{"compound": "platinum telluride PtTe", "space_group": "P6_3/mmc, no. 194", "method": "r2SCAN meta-GGA", "conventional cell volume [Å³]": 87.60, "number of atoms in the cell": 4, "volume per atom [Å³]": 21.90}
{"compound": "GaLiB2O5", "space_group": "Ima2, no. 46", "method": "r2SCAN meta-GGA", "cell volume (Z = 4) [Å³]": 308.5}
{"compound": "Ga5NAs3Bi", "space_group": "R3m, no. 160", "method": "BEEF-vdW", "conventional cell volume (hexagonal axes) [Å³]": 705.4, "number of formula units Z": 3}
{"compound": "CsPt2Se3", "space_group": "R-3m", "method": "LAK", "volume of the conventional unit cell (hexagonal axes) [Å³]": 1074, "number of atoms in the cell": 36}
{"compound": "ilmenite-type magnesium metastannate", "method": "PET-OMat-S (machine-learned potential)", "unit cell volume (hexagonal axes) [Å³]": 352.0, "number of formula units Z": 6}
{"compound": "HfTiCN", "space_group": "P4mm, no. 99", "method": "r2SCAN meta-GGA", "unit cell volume (8 atoms) [Å³]": 88.44, "volume per atom [Å³]": 11.06}
{"compound": "intermetallic AgCuAuSn", "space_group": "F-43m, no. 216", "method": "MACE-MPA-0 (machine-learned potential)", "cell volume [Å³]": 288.5, "number of formula units Z": 4, "volume per atom [Å³]": 18.03}
{"compound": "2H-WS2", "space_group": "P63/mmc", "method": "PET-OMAD-S+D3(BJ) (machine-learned potential)", "unit-cell volume (6 atoms) [Å³]": 99.14}
{"compound": "Rh2CuGa", "space_group": "Fm-3m", "method": "PET-OMAD-S (machine-learned potential)", "cell volume V [Å³]": 206.1, "number of atoms in the cell": 16}
{"compound": "CuCd2InSe4", "space_group": "Cm", "method": "BEEF-vdW", "cell volume [Å³]": 454.4, "number of atoms in the cell": 16, "volume per atom [Å³]": 28.40}
{"compound": "thallium bismuth fluoride TlBiF6", "space_group": "R-3m, no. 166", "method": "PET-MAD-S 1.6 (machine-learned potential)", "cell volume (hexagonal axes) [Å³]": 423.1, "number of formula units Z": 3}
{"compound": "strontium samarium oxide", "space_group": "Fd-3m, no. 227", "method": "r2SCAN meta-GGA", "unit cell volume (Z = 8) [Å³]": 1004, "volume per atom [Å³]": 17.93}
{"compound": "YTaO4", "space_group": "P21", "method": "r2SCAN meta-GGA", "cell volume V (Z = 2) [Å³]": 142.7}
{"compound": "NbSi2C3", "space_group": "P3m1, no. 156", "method": "DFT (PBEsol)", "unit cell volume [Å³]": 69.21, "number of formula units Z": 1}
{"compound": "intermetallic La3ZnIn2", "space_group": "P4/mmm, no. 123", "method": "DFT-LDA", "conventional cell volume [Å³]": 162.2, "number of atoms in the cell": 6}
{"compound": "Rb2Na2PCl", "space_group": "R-3m", "method": "DFT (PBE)", "volume of the unit cell (hexagonal axes) [Å³]": 710.1, "number of atoms in the cell": 18, "volume per atom [Å³]": 39.45}